{"compound": "hexagonal SnNb3S6", "space_group": "P6_3/mcm, hexagonal", "method": "r2SCAN", "mean Bader charge on tin atoms [e]": 1.20, "mean Bader charge on niobium atoms [e]": 1.60, "mean Bader charge on sulfur atoms [e]": -1.00}
{"compound": "orthorhombic Fr3KCl4", "space_group": "Cmmm, orthorhombic", "method": "r²SCAN+rVV10", "K 3p orbital occupancy per atom": 6.0, "VBM-referenced center of mass of the occupied K 3p partial DOS [eV]": -11.43, "Cl 3p orbital occupancy per atom": 5.8, "VBM-referenced center of mass of the occupied Cl 3p partial DOS [eV]": -0.55}
{"compound": "Zn3V9O16", "space_group": "C2", "method": "r²SCAN+U", "rigidity modulus [GPa]": 68.2, "Young modulus [GPa]": 183, "Poisson coefficient": 0.34, "crystal density [g cm⁻³]": 5.06, "bulk modulus (K) [GPa]": 190, "universal anisotropy index (5G_V/GR + KV/KR − 6)": 0.14}
{"compound": "La2MgCoAl", "space_group": "P4/mmm", "method": "r2SCAN", "magnetic moment at the Mg site [μ_B]": 0.09, "magnetic moment at the Co site [μ_B]": 0.25}
{"compound": "MoIr2", "space_group": "I41/amd", "method": "r²SCAN+SOC", "remark": "doubtful: it includes the strain energy of another functional's geometry", "heat of formation [eV/atom]": -0.28}
{"compound": "tetragonal Hf3Te2(001) deposited on body-centered cubic Mo(100), fit 3", "method": "r²SCAN+rVV10", "work of separation W_sep [J m⁻²]": 1.79, "closest atomic contact across the interface [Å]": 2.65, "contact potential difference Φ(film) − Φ(substrate) [eV]": 0.171}
{"compound": "orthorhombic Mg5NiAg2", "space_group": "Pbam, orthorhombic", "method": "r2SCAN", "ρλ along the worst axis [×10⁻¹⁶ Ω m²]": 11.5}
{"compound": "tetragonal Pb8Te (001)", "space_group": "I4/mmm, tetragonal", "system": "film thickness 10.0 Å", "method": "r²SCAN+SOC", "work function [eV]": 3.91}
{"compound": "cubic Fr2KInCl6", "space_group": "Fm-3m, cubic", "method": "r²SCAN+rVV10", "NN In–Cl separation [Å]": 2.51, "NN K–Cl separation [Å]": 2.94, "NN Fr–Cl separation [Å]": 3.86}
{"compound": "Ca2Rh5InB2", "space_group": "P4/mbm", "method": "r2SCAN", "reflectance at 450 nm [%]": 42, "reflectance at 550 nm [%]": 46, "reflectance at 633 nm [%]": 50, "reflectance at 650 nm [%]": 50}
{"compound": "tetragonal Ti4IrAg (001)", "space_group": "P4/mmm, tetragonal", "system": "Ag termination above Ti and, on the other side, Ti termination above Ti and Ir", "method": "r2SCAN", "mean surface energy γ [J m⁻²]": 1.47, "average of the principal surface stresses (mean of both faces, tension positive) [N/m]": 1.6}
{"compound": "cubic CuSn2", "space_group": "Fm-3m, cubic", "method": "PET-OMAD-S (machine-learned potential)", "heat of formation [eV/atom]": -0.01}
{"compound": "TaNb2Mn3", "space_group": "P4/mmm", "system": "(100) surface, ending in half a plane of Mn over TaNb2", "method": "r2SCAN", "displacement of surface manganese atoms away from the middle of the slab [Å]": -0.28}
{"compound": "cubic molybdenum diphosphide (MoP2)", "space_group": "Pa-3, cubic", "method": "SevenNet-l3i5 (machine-learned potential)", "heat of formation [eV/atom]": -0.20}
{"compound": "monoclinic Bi2InSe4Cl", "space_group": "C2/m, monoclinic", "system": "neutral point defect V_Se (next to 1 Bi and 2 In), supercell size: 24 atoms, reference: pure elements", "method": "rev-vdW-DF2", "remark": "doubtful: it includes the strain energy of another functional's geometry", "formation enthalpy [eV]": 2.23}
{"compound": "layered perovskite Ca3Ti2O7", "system": "point defect O_i", "method": "r²SCAN with HSE06 band edges", "trap level Et − Ev (+2/+1) [eV]": 0.63, "trap depth Ec − Et (+2/+1) [eV]": 3.43, "trap level Et − Ev (+1/0) [eV]": 0.96, "trap depth Ec − Et (+1/0) [eV]": 3.10, "trap level Et − Ev (0/-2) [eV]": 2.69, "trap depth Ec − Et (0/-2) [eV]": 1.37}
{"compound": "MgAg2Ga2", "space_group": "R-3m", "method": "r2SCAN", "Ag 4d partial density of states at the Fermi level per eV per Ag atom": 0.056, "Ga 4s partial density of states at the Fermi level per eV per Ga atom": 0.12, "Ga 4p partial density of states at the Fermi level per eV per Ga atom": 0.39}
{"compound": "BaAl2Si2O8", "space_group": "C2/c", "method": "r2SCAN", "rms displacement of Ba along the a axis at 298 K [Å]": 0.103, "rms displacement of Ba along the b axis at 298 K [Å]": 0.109, "rms thermal displacement of Ba atoms parallel to c at 298 K [Å]": 0.088, "rms displacement of Al along the a axis at 298 K [Å]": 0.075, "rms displacement of Al along the b axis at 298 K [Å]": 0.077, "rms thermal displacement of Al atoms parallel to c at 298 K [Å]": 0.076}
{"compound": "tetragonal Cs2SrMgI2Br4", "space_group": "I4/mmm, tetragonal", "method": "HSE06", "remark": "doubtful: it includes the strain energy of another functional's geometry", "heat of formation [eV/atom]": -1.90}
{"compound": "TbOI", "space_group": "P4/nmm", "method": "r²SCAN+rVV10", "remark": "4f levels left out", "calculated VBM–CBM gap [eV]": 3.91}
{"compound": "monoclinic In7Sn4Bi", "space_group": "C2/m, monoclinic", "method": "r2SCAN", "principal EFG component Vzz at the Bi site [×10²¹ V/m²]": -20.1, "bismuth electric field gradient (EFG) asymmetry parameter": 0.30, "Bi quadrupolar coupling magnitude [MHz]": 205, "highest Bi NQR frequency [MHz]": 34.0}
{"compound": "tetragonal Sc2RhPd", "space_group": "P4/mmm, tetragonal", "method": "r2SCAN", "lightness (L*)": 72, "a* value": 0.00, "b* (CIELAB color)": 20, "CIE 1976 a,b chroma": 20}
{"compound": "CmWN3", "space_group": "Ama2", "method": "r²SCAN shifted to the HSE06 gap", "refractive index along the a axis at 589 nm": 2.94, "nb(589 nm)": 2.79, "c-axis refractive index at 589 nm": 2.94}
{"compound": "amorphous Ni50B38W12", "method": "r2SCAN", "remark": "a learned potential made the glass; not converged", "Seebeck coefficient at 300 K [uV/K]": -0.1}